Simulation summary

ilmenite-type ZnSiO3 (R-3), -2.25% uniaxial strain along [1-100] by rigid-ion Morse (force field) → minimum optical phonon frequency ω_min at the Γ point (imaginary modes negative) 154.6 cm⁻¹
Sc₂BiP (P6₃/mmc) by DFT (r2SCAN) → stiffness coefficient c11 113 GPa, stiffness coefficient c12 45.8 GPa, stiffness coefficient c13 71.6 GPa, stiffness coefficient c33 128 GPa, stiffness coefficient c44 66.5 GPa
WMo3S3Se5 (Cm), neutral Mo vacancy (next to 4 S and 2 Se), 24-atom cell, from the pure elements by DFT (LDA) (remark: doubtful: it includes the strain energy of another functional's geometry) → defect formation enthalpy ΔH_f 5.9 eV
Dy₃Si₂O₆Cl₅ (C2/m) by DFT (r2SCAN) → stiffness coefficient c46 1.3 GPa
Rb₃TbSc₂Se₆ (C2/m) by r2SCAN+rVV10 → effective electron mass in the b direction 0.57 m_e, electron effective mass at 3° from the a axis 0.59 m_e, electron mass 3° off the ab-plane normal 0.93 m_e
CdBeTe₂ (I4̄2d) by hybrid DFT (HSE06) → total magnetic moment per atom 0.0 μB per atom
AgIn2AsS2 (I-4m2) by r2SCAN+rVV10 → energy above the ground-state hull 54 meV atom⁻¹, cohesive energy of the solid 3.41 eV atom⁻¹, ρ 5.17 g/cm^3
Li4SrO (Pmmm) by DFT (r2SCAN) → cell volume per atom 20 Å³/atom
MgTi₂V₂N₅ (C2/m), double counting: fixed, bands: r2scan, kelvin: 600 by r2SCAN+DMFT at 600 K with a fixed double counting, paramagnetic → gap in the paramagnetic DMFT spectral function 0.0 eV, largest dynamically screened local magnetic moment along a single axis in the paramagnetic phase (DMFT) 0.66 μ_B, max. local √⟨m_z²⟩ (DMFT) 1.85 μ_B
PtPS (P213), Br substituting for S, 1 in 16 by hybrid DFT (HSE06) → density of states within about 0.4 eV of the Fermi energy 0.351 states/eV per atom
La₃AcZr₄O₁₄ (R3̄m) by r2SCAN shifted to the HSE06 gap → direct absorption edge (α = 1 μm⁻¹) 5.89 eV, calculated energy difference ΔE (absorption onset minus band gap) 0.24 eV, direct absorption edge (α = 10 μm⁻¹) 6.39 eV, direct absorption coefficient at 589 nm 0.00 per μm, photovoltaic efficiency limit of a 0.5 μm film from direct optical transitions 0.0 %
AgCrSe₂ (P3̄m1) by DFT (r2SCAN) → electron effective mass in the ab plane 0.29 m_e, electron effective mass along c 0.45 m_e
Rb₂TiIBr₅ (I4mm) by r2SCAN+rVV10 → energy above the ground-state hull 6 meV atom⁻¹, cohesive energy of the solid 3.34 eV atom⁻¹, ρ 4.18 g/cm^3, SOC-corrected formation energy -1.623 eV atom⁻¹
CaGa2As2 (P63/mmc), Ge on As's site by hybrid DFT (HSE06) → (0/-1) defect level above the top of the valence band 0.00 eV, (0/-1) defect level below the bottom of the conduction band 0.48 eV
ZnSnBi₂ (Pmmn), [001] axis strained uniaxially by +2% by hybrid DFT (HSE06) → calculated E_gap 0.0 eV
NbSeSCl₂ (P1̄) by r2SCAN+rVV10 → energy above the ground-state hull 1 meV atom⁻¹, cohesive energy of the solid 4.26 eV atom⁻¹, ρ 3.96 g/cm^3